We ran r²SCAN+rVV10 on a (1 0 0)-oriented TlGaI4 surface in P21/c, #14 (2 I termination above Tl) and found that its direction-averaged surface stress (tensile positive) is 0.2 N/m.

When a (0 0 1)-oriented NbRh surface in P4/mmm, #123 (a half layer of Rh termination above Nb) is calculated with DFT-r2SCAN, the direction-averaged surface stress (tensile positive) is 1.8 N/m.

We ran DFT-r2SCAN on a (1 0 1)-oriented CuIr2O6 surface in P42/mnm, #136 (a half layer of Cu termination above O) and found that its direction-averaged surface stress (tensile positive) is -1.1 N/m.

We ran DFT-r2SCAN on a (1 1 -1)-oriented AgSiF5 surface in C2/c, #15 (Ag termination above F) and found that its direction-averaged surface stress (tensile positive) is -0.2 N/m.

When a (10-11)-oriented LaCu2 surface in P6/mmm, #191 (Cu termination above La) is calculated with DFT-r2SCAN, the direction-averaged surface stress (tensile positive) is 0.8 N/m.

We ran DFT-r2SCAN on the (0001) surface of PtB in R-3m (ending in Pt over B) and found that its direction-averaged surface stress (tensile positive) is -5.0 N/m.

When a (1 1 0)-oriented MAB phase Mn2AlB2 surface in Cmmm, #65 (a half layer of Al termination above B) is calculated with DFT-r2SCAN, the direction-averaged surface stress (tensile positive) is 2.5 N/m.

We ran DFT-r2SCAN on a (0 1 0)-oriented Tb3Pd7P4 surface in C2/m, #12 (Tb3Pd7P4 termination above Tb3Pd7P4) and found that its direction-averaged surface stress (tensile positive) is 0.4 N/m.